Calculated properties

When Sc5HfZn4 (P4/mmm) is calculated with r²SCAN, the bare intraband plasma frequency ħω_p is 3.40 eV, the minimum unscreened plasma energy over polarizations is 1.95 eV, the lowest plasmon frequency is 13.93 eV, the solar absorptance α_s (opaque) is 46 %, the visible light transmittance of a 10 nm film is 30 % and the energy width ΔE of the hyperbolic window is 0.00 eV. When an O interstitial in Mg2Ge3O8 (C2/m) is calculated with HSE06, the transition level ε(+2/0) measured from the VBM is 1.15 eV, the transition level ε(+2/0) measured down from the CBM is 4.16 eV, the transition level ε(0/-1) measured from the VBM is 4.20 eV, the transition level ε(0/-1) measured down from the CBM is 1.11 eV, the transition level ε(-1/-2) measured from the VBM is 4.63 eV and the transition level ε(-1/-2) measured down from the CBM is 0.69 eV. When Tb2SeS (R3m) is calculated with r2SCAN with the coupling to phonons, the electronic specific heat coefficient γ calculated with r2SCAN is 1.43 mJ/(mol K²). When K2LiPaS4 (P2/m) is calculated with HSE06, the calculated electronic band gap is 2.9 eV. We ran r2SCAN+U on Rb3Cu2F6 (I4/mmm) and found that its Cu-3d N(E_F) per eV per Cu atom is 0.80 and its F-2p N(E_F) per eV per F atom is 0.038. We ran r²SCAN on zirconium digermanide (Cmcm) and found that its Zr-4d N(E_F) per eV per Zr atom is 0.39, its Ge-4s N(E_F) per eV per Ge atom is 0.047 and its Ge-4p N(E_F) per eV per Ge atom is 0.13. We ran r²SCAN on LiCl·H2O (Cmcm) and found that its average vibrational frequency of the lithium atoms is 278 cm^-1, its average vibrational frequency of the oxygen atoms is 399 cm^-1, its average vibrational frequency of the hydrogen atoms is 1664 cm^-1 and its average vibrational frequency of the chlorine atoms is 136 cm^-1. When CaLa2Te4 (P2/m) is calculated with r2SCAN+rVV10, the single-crystal elastic constant C11 is 55.9 GPa, the single-crystal elastic constant C12 is 16.2 GPa, the single-crystal elastic constant C13 is 24.2 GPa, the single-crystal elastic constant C22 is 65.3 GPa, the single-crystal elastic constant C23 is 22.2 GPa and the single-crystal elastic constant C33 is 55.1 GPa.